Calculations on Y2MoO5 (space group Pnma) with HSE06 yield a total magnetization per formula unit of 0.00 μ_B.
Calculations on B2 YIr with PBE+D3 yield a total magnetic moment per formula unit of 0.00 μB.
With r²SCAN, we obtain for RbTi2As2 (space group I4/mmm) a net moment of 0.00 μB/formula unit.
With PBEsol, we obtain for Mn3CoGa4 (space group P4/mmm) (remark: another spin order may be lower) a net magnetic moment of 7.11 μB/formula unit.
Calculations on CsNbN2 (space group Fd-3m, #227) with r²SCAN+rVV10 yield a magnetic moment of 0.00 μB/formula unit.
Calculations on MoGeSi (space group I4mm, #107) with r²SCAN+rVV10 yield a magnetic moment of 0.00 μB per formula unit.
With optB86b-vdW, we obtain for Co3RuGeSi3 (space group R3, #146) (remark: another spin order may be lower) a total spin moment of 0.91 μB per formula unit.
With r²SCAN, we obtain for UNi4Al (space group F-43m, #216) a net magnetic moment of 0.51 μB per formula unit.
With r²SCAN, we obtain for ZrNbC2 (space group R-3m, #166) a net magnetic moment of 0.00 μB per formula unit.
Calculations on Pb2CeWS6 (space group P4/mmm, #123) with PBE (remark: doubtful; another spin order may be lower) yield a magnetic moment of 0.95 μB/formula unit.
Calculations on MgMoO4 (space group Cmcm) with r²SCAN yield a magnetic moment of 0.00 μB/formula unit.
With r²SCAN, we obtain for LuAuBi (space group P63/mmc) a net magnetic moment of 0.00 μB per formula unit.
Calculations on Ti3TlC2 (space group P63/mmc, #194) with r²SCAN yield a total magnetic moment of 0.00 μB per formula unit.
With r²SCAN+U, we obtain for FeScSi2O7 (space group C2, #5) a magnetic moment of 0.00 μB/formula unit.
Calculations on ZnInVO4F2 (space group Pna21, #33) with r²SCAN yield a magnetic moment per formula unit of 0.00 μB.
Calculations on In2Te (space group P-3m1) with r²SCAN+rVV10 yield a magnetic moment of 0.00 μB per formula unit.
Calculations on Ta2CrFe (space group Pm-3m, #221) with TM (remark: doubtful) yield a net magnetic moment of 0.14 μB/formula unit.
Calculations on Co2NiGe (space group Fm-3m, #225) with PBE (remark: another spin order may be lower) yield a total magnetic moment per formula unit of 2.66 μB.
Calculations on Rb2PuCl5 (space group Pnma, #62) with r²SCAN+U yield a net moment of 5.00 μB/formula unit.
With r²SCAN+rVV10, we obtain for CdBe3Se4 (space group I-42m) a net moment per formula unit of 0.00 μB.
With r²SCAN, we obtain for Y3Si4 (space group Immm) a total spin moment of 0.00 μB per formula unit.
With PBE, we obtain for LiBa2AlSi2 (space group P-4m2, #115) a magnetic moment of 0.00 μB per formula unit.
Calculations on Ti2Os3Si (space group Cmmm, #65) with PBEsol yield a magnetic moment of 0.00 μB/formula unit.
With r²SCAN, we obtain for Mn3Ni9Ga3Al (space group Pm-3m, #221) a magnetic moment per formula unit of 15.21 μB.